Simulation summary

With DFT-PBEsol, we obtain for Pb2SeTe (space group R-3m) a cell volume V (hexagonal axes) of 369.6 Å³ and a number of atoms in the cell of 12.

Calculations on B1 PbS with DFT-PBE yield a cell volume of 220.8 Å³, a number of atoms in the cell of 8 and a volume per atom of 27.61 Å³.